{"formula": "tetragonal Ag2CdGeTe4", "sg": "I-4", "case": "electron transport", "xc": "HSE06 + SOC", "Seebeck coefficient at 900 K (doping 1e+18 per cm³) [μV/K]": -352, "Seebeck coefficient at 900 K (doping 1e+19 per cm³) [μV/K]": -316, "Seebeck coefficient at 900 K (doping 1e+20 per cm³) [μV/K]": -179, "Seebeck coefficient at 900 K (doping 1e+21 per cm³) [μV/K]": -76}
{"formula": "NaAl(PO4)F", "sg": "C2/c", "case": "holes", "xc": "HSE06 + SOC", "Seebeck coefficient at 900 K (doping 1e+18 per cm³) [μV/K]": 808, "Seebeck coefficient at 900 K (doping 1e+19 per cm³) [μV/K]": 610, "Seebeck coefficient at 900 K (doping 1e+20 per cm³) [μV/K]": 412, "Seebeck coefficient at 900 K (doping 1e+21 per cm³) [μV/K]": 217}